DFT results

1. Pt2 S7 Se3 Zr3 (P3m1): PET-OMAD-S+D3(BJ) (machine-learned potential) volume of the unit cell (Z = 1) 290.8 Å³, volume per atom 19.39 Å³
2. Al5 Co2 Ni2 Ru1 (Cm): MACE-MPA-0 (machine-learned potential) volume of the unit cell (Z = 2) 244.4 Å³, volume per atom 12.22 Å³
3. Ge1 Mo1 Pd1 (P4/nmm): DFT-PBEsol volume of the unit cell 93.45 Å³, number of atoms in the cell 6
4. ordered In0.5Al0.5P0.5Sb0.5 (P2221): revTPSS volume of the unit cell 218.1 Å³, number of atoms in the cell 8, volume per atom 27.27 Å³
5. In2 P1 Sb1 (P-4m2): PET-OMAD-S (machine-learned potential) volume of the unit cell 94.26 Å³, number of formula units Z 1
6. Pd1 Ru4 Si5 (P4/mmm): DFT-HSE06 volume of the unit cell 125.6 Å³, number of atoms in the cell 10, volume per atom 12.56 Å³
7. Ag3 Cl8 Cu1 (C2/m): r2SCAN+rVV10 volume of the unit cell (24 atoms) 559.9 Å³
8. ordered In0.8Al0.2Sb (Cm): PET-OMAD-S (machine-learned potential) volume of the unit cell 669.1 Å³, number of atoms in the cell 20